Computed values

According to HSE06, Zn on S's site in 15R-ZnS (R3m) (site 3a at 0 0 0.32) (remark: further charges may be stable) has a (1-/2-) CTL above the VBM of 3.33 eV and a (1-/2-) CTL below the CBM of 0.10 eV.

According to PBEsol, ZnIn2Te4 (I-4) has a mean atomic volume of 33 A^3/atom.

At the r2SCAN level, W2FeB2 (P4/mbm) shows a g(E_F) of 0.35 per eV per atom.

At the r2SCAN level, trigonal Rb3Cd2PdF9 (#164) shows a heat of formation of -2.5 eV per atom.